Computed values

At the r2SCAN level, ScMn₂Pt₃ (space group C2/m) shows a states at Fermi level with spin-orbit coupling of 0.26 per eV per atom and a cohesive energy with spin-orbit coupling of 5.20 eV/atom.

At the HSE06 level, MnGeOSe (space group P21/c) shows a theoretical least direct gap of 2.09 eV.

At the r2SCAN+U level, Mg₄VO₅ (space group I4/m) shows a volume of 9 Å³ per atom.

According to PBEsol, In₃GaP₃As (space group Pmm2) has a formation energy of -0.2 eV per atom.

At the r2SCAN with HSE06 band edges level, Al on Mg's site in Cu2MgSiTeSe3 (space group Cm) (in the growth that favours it most) shows a formation energy with Fermi level in mid gap of 0.85 eV.

At the r2SCAN level, MgWRh2 (space group P4/mmm) shows a states at the Fermi level per eV per atom of its element (W 5d) of 0.85 and a states at the Fermi level per eV per atom of its element (Rh 4d) of 0.46.

According to r2SCAN, CuSc₅S₈ (space group F4̄3m) has a distance to the next valence band of 0.00 eV.

At the r2SCAN with HSE06 band edges level, a N atom occupying an O lattice site (N_{O}) in YBiO₄ (space group P2/c) (4g site at fractional coordinates 0.25, 0.45, 0.98, in equilibrium with the competing phases the host would decompose into) (remark: further charges may be stable) shows a formation energy with Fermi level at valence band top (charge +3) of 0.10 eV, a formation energy with Fermi level at valence band top (charge +2) of 1.57 eV, a formation energy with Fermi level at valence band top (charge +1) of 3.06 eV, a formation energy with Fermi level at valence band top (charge 0) of 5.09 eV and a formation energy with Fermi level at valence band top (charge -1) of 6.95 eV.

According to r2SCAN shifted to the HSE06 gap, Ba₂BeO₃ (space group Cmce) has a refractive index at long wavelengths of 1.93, an electronic permittivity of 3.71, a refractive index at 589 nm of 1.96, a birefringence at long wavelengths of 0.026, a birefringence at 589 nm of 0.030 and a Abbe number of 36.

According to r2SCAN, Sr2Ag4SbAs3 (space group P-4m2) has a permittivity at 633 nm (ε1) of 6.3 and a permittivity at 633 nm (ε2) of 5.7.

According to rVV10, ordered AlSe₀.₇₅S₀.₂₅ (space group Cm) has a lowest optical phonon at the zone centre (negative if imaginary) of 67.42 cm⁻¹.

At the r2SCAN with HSE06 band edges level, Br on O's site in Ba2(BO3)Br (space group P-3m1) (in the growth that favours it most) shows a formation energy with Fermi level at valence band top (charge 0) of 2.20 eV and a formation energy with Fermi level at valence band top (charge -1) of 5.70 eV.

According to r2SCAN, SrCuF₄ (space group Cmc2₁) has a bulk modulus of 74 GPa.

According to r2SCAN, Ca2NiCoN2 (space group Pmmm) has a percent change of axes for 1 percent of volume (a) of 0.28, a percent change of axes for 1 percent of volume (b) of 0.21 and a percent change of axes for 1 percent of volume (c) of 0.51.

At the r2SCAN+U level, Mg₃₀CoMnO₃₂ (space group P4/mmm) shows a site moments (Co) of -2.57 μB and a site moments (Mn) of 4.17 μB.

At the WC level, ZrTiSiGe (space group Pmm2) (2 + 2 superlattice) shows a formation energy of -0.6 eV per atom.

At the r2SCAN+rVV10 with HSE06 band edges level, a P atom occupying a S lattice site (P_{S}) in Ba₂TiS₄ (space group P2₁/m) (Wyckoff position 2e at (0.63, 0.25, 0.95)) shows a transition level above valence band (+3/+1) of 0.65 eV, a transition level below conduction band (+3/+1) of 2.66 eV, a transition level above valence band (+1/-1) of 1.52 eV and a transition level below conduction band (+1/-1) of 1.78 eV.

According to r2SCAN, Li₂PtP₂ (space group P4/mbm) has a plasma frequency of 3.80 eV, a rms Fermi velocity of 5.76 ×10⁵ m/s, a resistivity times mean free path of 22.0 ×10⁻¹⁶ Ω m², a lowest plasma frequency of 2.71 eV, a highest plasma frequency of 4.24 eV and a resistivity times mean free path along best axis of 18.4 ×10⁻¹⁶ Ω m².

At the r2SCAN level, AgWO₄ (space group P2/c) shows a net magnetic moment of 0.0 μB per atom.

At the r2SCAN level, BaCa₄Zn (space group P4/mmm) shows a width of hyperbolic range of 0.00 eV and a mean interband ε2 from 800 to 2500 nm of 29.

At the r2SCAN, for the best-conducting or the mean polarisation level, SrMg₃Zn₂ (space group P6/mmm) shows an energy of the lowest plasmon for the best-conducting or the mean polarisation of 10.64 eV.

According to HSE06, RbCsZn₂P₂ (space group P3̄m1) has a formation energy of -0.5 eV per atom.

At the r2SCAN level, HfTi₆Sn₄ (space group R3̄m) shows a bulk modulus of 110 GPa.

At the r2SCAN+rVV10 level, RbLiMg₂Cl₆ (space group C2/c) shows a mean electron effective mass of 0.49 electron masses.

At the HSE06 level, CsErZnTe₃ (space group Cmcm) shows a formation energy of -1.3 eV per atom.

At the r2SCAN level, Ag₂CuPO₄ (space group P1) (remark: signs depend on the cell's orientation) shows a Pockels coefficient (r41) of 0.57 pm/V, a Pockels coefficient (r53) of 0.42 pm/V, a Pockels coefficient (r23) of -0.33 pm/V, a Pockels coefficient (r31) of 0.31 pm/V, a Pockels coefficient (r52) of -0.13 pm/V and a Pockels coefficient (r42) of -0.01 pm/V.

According to r2SCAN, ZrFeIr4Zn2 (space group P4/mmm) has an absorption of a small sphere in water (400 to 700 nm) of 8.7 μm²/μm³ and an absorption of a small sphere in water (700 to 1350 nm) of 2.9 μm²/μm³.

At the r2SCAN level, ThU₃S₄ (space group Cmmm) shows a sizes of spin moments (with spin-orbit coupling, U) of 2.17 μB and a net spin moment (with spin-orbit coupling) of 2.38 μB per formula unit.

At the PBEsol level, ordered Ga₀.₂₅Al₀.₇₅ (space group Cmmm) (remark: doubtful) shows a mean Fermi velocity of 11.80 10⁵ m/s.

According to HSE06, a Sr atom occupying an Ag lattice site (Sr_{Ag}) in AgMg₂InS₄ (space group I4̄2m) (remark: further charges may be stable) has a transition level above valence band (+1/0) of 2.76 eV and a transition level below conduction band (+1/0) of 0.06 eV.

At the phonons alone in PBEsol, with the spins held in order, at 300 K level, Gd₂Mn₂Ni₅Cu₃ (space group P2/m) shows a phonon-limited resistivity at 300 K of 18.62 μΩ cm and a phonon-limited mean free path of electrons at 300 K of 11.6 nm.

At the r2SCAN+rVV10 level, the (102) CaMnBi₂ surface (space group P4/nmm) (top layer MnBi, then Ca) shows a tensile surface stress averaged over directions of 0.7 N/m.